compound & symmetry & case & theory & remark & result \\
\hline
Ba4RuO5 & Immm & - & SCAN & - & mass density 6.36 g/cm^3; density of states at the Fermi level 0.17 per eV per atom \\
melt-quenched amorphous AlO (atomic ratio Al:O = 40:60) & - & gallium at the aluminum position (Ga$_{Al}$), mean of the individual site values & HSE06 hybrid DFT & this method failed its lab check; a learned potential made the glass & effective U for charge state -1 -1.40 eV \\
NiPtIrO6 & P-31c & at 300 K & r2SCAN+U & - & 100 × F$_{cubic}$/F$_{harmonic}$ at classical thermal displacements 14; 4ph percentage of the scattering rate of heat-carrying modes 5; coherences' conductivity κ$_C$ as a percentage of total lattice thermal conductivity 2 \\
Ti$_4$S$_5$ & I4/m, no. 87 & - & r2SCAN meta-GGA & - & calculated band gap 0.00 eV \\
Lu$_2$N & R-3m, no. 166 & - & rVV10 & - & lowest zone-center optical phonon frequency (negative if imaginary) 34.34 cm-1 \\
C$_{30}$H$_{26}$F$_8$S$_2$ & P-1, no. 2 & - & r2SCAN+rVV10 & - & conduction-band effective mass along a 1.4 mₑ \\
Tl4Ce3InSe8 & R-3m & - & r2SCAN+rVV10 & - & orbital-resolved DOS at E$_F$ for Se 4p (eV⁻¹ per Se atom) 0.007 \\
CdS (110) [F-43m]/CuAlS$_2$ (110) [I-42d] stack & - & - & r2SCAN+rVV10 & - & work of interfacial separation 0.613 J m-2; smallest cross-interface atomic separation 2.32 Å; interface dipole barrier -0.477 eV \\
Cs6WCl12 & R-3 & - & r2SCAN+rVV10 & - & principal component of the electric field gradient at the cesium site -6.30 ×10²¹ V/m²; (V$_{xx}$ − V$_{yy}$)/V$_{zz}$ at the Cs site 0.19; magnitude of C$_Q$(Cs) 0.522 MHz; highest nuclear quadrupole resonance frequency of cesium 0.112 MHz; principal component of the electric field gradient at the tungsten site 0.049 ×10²¹ V/m²; (V$_{xx}$ − V$_{yy}$)/V$_{zz}$ at the W site 0.00 \\
C$_{21}$H$_{12}$Cl$_2$N$_2$O$_3$ & P-1, no. 2 & - & r2SCAN+rVV10 & - & calculated band gap 2.30 eV \\
ordered Rb$_{0.5}$Li$_{0.5}$Cl & Cmcm, no. 63 & - & r2SCAN+rVV10 & - & electron band mass 0.46 mₑ \\
ordered Hf$_{1.5}$Zr$_{0.5}$C & R-3m, no. 166 & - & r2SCAN meta-GGA & metallic, and in good metals electrons carry most of the heat & Pugh's ratio B/G 2.06; longitudinal speed of sound 4.56 km/s; transverse acoustic velocity 2.48 km/s; Debye-averaged speed of sound 2.76 km/s; Debye temperature 323 K; glass limit of κ$_{lat}$ 0.81 W/mK \\